wurtz-stannite Cu2HgSiSe4 was studied in r2SCAN meta-GGA, where its Cu a-axis RMS displacement at 298 K equals 0.135 angstrom, its r.m.s. amplitude of vibration of copper parallel to the b axis at 298 K equals 0.143 angstrom, its 298 K rms displacement ⟨u_c²⟩^(1/2) of copper atoms equals 0.131 angstrom, its Hg a-axis RMS displacement at 298 K equals 0.168 angstrom, its r.m.s. amplitude of vibration of mercury parallel to the b axis at 298 K equals 0.155 angstrom and its 298 K rms displacement ⟨u_c²⟩^(1/2) of mercury atoms equals 0.139 angstrom. Rb2LiSb (space group F-43m) was studied in r2SCAN meta-GGA, where its theoretical min. direct gap equals 1.456 eV. T-Mg3Mn2Al18 was studied in r2SCAN meta-GGA, where its 3d-projected local density of states at the Fermi level per eV per manganese atom equals 0.80 and its 3p-projected local density of states at the Fermi level per eV per aluminum atom equals 0.21. Within HSE06 hybrid DFT, BaSrBe4N4 (space group I4/mcm) is found to have a theoretical VBM–CBM gap of 2.16 eV. Within r2SCAN+rVV10, Rb2PtS2 (space group Immm) is found to have a square root of the per-axis mean-square displacement (MSD) of Rb at 0 K of 0.051 angstrom, a square root of the per-axis mean-square displacement (MSD) of Pt at 0 K of 0.033 angstrom and a square root of the per-axis mean-square displacement (MSD) of S at 0 K of 0.053 angstrom. Within HSE06 hybrid DFT, BS (space group I4/m) is found to have a theoretical min. direct gap of 3.29 eV. Within HSE06 hybrid DFT, a N antisite on the Si site in beta-Si3N4 is found to have a zero-phonon transition energy for hole capture by the q = -2 defect of 3.02 eV, a lattice relaxation energy for hole capture by the -2 charge state of 1.18 eV, a luminescence band maximum for radiative capture of a hole by the defect with charge -2 of 1.84 eV and a FWHM at 300 K of the luminescence from hole capture by a centre of charge -2 of 0.80 eV. TiCuAl2 (space group P4mm) was studied in PET-OMat-S (machine-learned potential), where its min. optical phonon freq. at Γ (imag. as negative) equals 147.6 1/cm. Within r2SCAN+rVV10, C13H14ClNO2S2 (space group P21) is found to have a theoretical VBM–CBM gap of 2.69 eV. Within HSE06 hybrid DFT, TiVO4 (space group Pmma) is found to have a theoretical min. direct gap of 0.60 eV. Within r2SCAN meta-GGA, CaTa2O6 (space group C2/m) is found to have a low-frequency dielectric constant of 12.8. As measured, CaTa2O6 (phase not stated) has a static permittivity of 21.2 (ceramic, sintered at 1600 C). Within r2SCAN shifted to the HSE06 gap, Ba2ZnF8 (space group C2/m) is found to have a theoretical absorption onset relative to the band gap of 0.00 eV, an E_onset (direct absorption, α = 10/μm) of 2.10 eV and an ideal solar cell efficiency η (thickness L = 0.5 μm, direct absorption) of 22.6 %. LiSeAsS (space group Cm) (-0.5% biaxial strain in the (100) plane) was studied in HSE06 hybrid DFT, where its strong-absorption onset (α = 10 μm⁻¹) equals 0.955 eV, its reflectivity at 589 nm equals 42.39 %, its 589 nm refractive index equals 3.431, its absorption index k at 589 nm equals 2.047, its 193 nm refractive index equals 2.424 and its absorption index k at 193 nm equals 1.462. TlAgTiTe3 (space group P21/m) was studied in r2SCAN+rVV10, where its theoretical direct band gap with SOC equals 0.21 eV. Within r2SCAN+U, SrMoF7 (space group P2_1) is found to have a volume magnetization μ0M of 0.10 T. Within r2SCAN with spin–orbit coupling, valence-band holes in Ga2TeS4 (space group I4/m) is found to have a (PF/τ)_max (300 K, abs(S) ≥ 100 μV/K) of 8.1 ×10¹⁰ W/(m K² s). Mg vacancy in MgAl2S4 (space group R-3m) (in the growth that favours it most) was studied in r2SCAN+rVV10 with HSE06 band edges (remark: further charges may be stable), where its midgap formation energy equals 1.89 eV. V2C (space group P-3m1) was studied in DFT (PBEsol), where its electronic density of states near the Fermi level (within about 0.2 eV) equals 0.529 states/eV per atom, its VRH shear modulus G equals 98.86 GPa, its polycrystalline Young's modulus (Hill) equals 260.4 GPa, its elastic modulus C11 equals 469.7 GPa, its elastic modulus C12 equals 139.6 GPa and its elastic modulus C13 equals 111.5 GPa. Hf4V2Ga3C3 (space group C2/c) was studied in r2SCAN meta-GGA, where its mean Bader charge on hafnium atoms equals 1.68 e, its mean Bader charge on vanadium atoms equals 1.22 e, its mean Bader charge on gallium atoms equals -0.96 e and its mean Bader charge on carbon atoms equals -2.09 e. Within HSE06 hybrid DFT, CuAu-I ordered InGaAs2 (space group P-4m2) is found to have a theoretical VBM–CBM gap of 0.71 eV. As measured, Ga0.5In0.5As (alloy, F-43m) has a band gap of 0.75 eV. MnPt2Co3 (space group C2/m) (+1.5% uniaxial strain along [010], other dimensions held) was studied in DFT (PBEsol), where its mean nearest-neighbour (NN) spacing equals 2.578 angstrom, its minimum distance from Mn to its nearest neighbors equals 2.575 angstrom and its maximum first-shell bond length around manganese equals 2.636 angstrom. Within r2SCAN meta-GGA, SrMg2(PO4)2 (space group P-3) (at 300 K) is found to have a force from third-order IFCs as % of that from second-order IFCs at classical thermal displacements of 14. a Sr2Fe3O3Se2(110) slab (space group Pbam) (top layer SrSe, then O, from the bulk band edges) was studied in HSE06 hybrid DFT, where its surface IP equals 4.15 eV. PbHgF6 (space group R-3) was studied in HSE06 hybrid DFT, where its theoretical VBM–CBM gap equals 3.08 eV. Within HSE06 hybrid DFT, Sr2NiRhO6 (space group I4/m) is found to have an ε∞ of 8.14, an index of refraction (n) of 2.85, a birefringence of 0.017, a sub-bandgap reflectance of 0.231 and an electronic contribution to the polarizability of 20.2 Å³ per formula unit. Within HSE06 with spin–orbit coupling, AuSnAs (space group C2) is found to have a relaxation-time-normalized electrical conductivity of the undoped crystal along its most conductive axis at 300 K of 0.14 ×10¹⁸ per Ω m s, a relaxation-time-normalized electrical conductivity of the undoped crystal along its most conductive axis at 600 K of 2.1 ×10¹⁸ per Ω m s, a relaxation-time-normalized electrical conductivity of the undoped crystal along its most conductive axis at 900 K of 7.7 ×10¹⁸ per Ω m s, a second-largest principal value of intrinsic σ/τ at 300 K of 0.076 ×10¹⁸ per Ω m s, a second-largest principal value of intrinsic σ/τ at 600 K of 1.2 ×10¹⁸ per Ω m s and a second-largest principal value of intrinsic σ/τ at 900 K of 4.3 ×10¹⁸ per Ω m s. BiMnIn2S6 (space group P2_1/m) was studied in r2SCAN+rVV10, where its net magnetization equals 0.00 μB/atom. Within r2SCAN+rVV10, P63/mmc Co(10-10) on P4/mmm MnGa(110) is found to have a work of interfacial separation of 3.25 J m-2, a shortest interfacial contact distance of 2.32 angstrom and a Φ(film) − Φ(substrate) of 0.366 eV. D022 TaAl3 was studied in HISS+SOC, where its min. optical phonon freq. at Γ (imag. as negative) equals 170.9 1/cm. Within r2SCAN meta-GGA, cubic perovskite CsPbF3 is found to have a conduction-band effective mass of 0.55 m₀. Fd-3m Si(100) on R-3m NaInS2(10-14) was studied in r2SCAN+rVV10 with HSE06 band edges, where its valence band offset Ev(film) − Ev(substrate) equals 2.03 eV and its conduction band offset Ec(film) − Ec(substrate) equals 0.346 eV. ternary skutterudite Rh2Ge3Se3 (space group R-3) was studied in r2SCAN shifted to the HSE06 gap, where its theoretical absorption onset relative to the band gap equals 0.10 eV, its E_onset (direct absorption, α = 10/μm) equals 2.08 eV, its optical absorption coefficient for vertical transitions at a wavelength of 589 nm equals 11 per μm and its ideal solar cell efficiency η (thickness L = 0.5 μm, direct absorption) equals 28.3 %.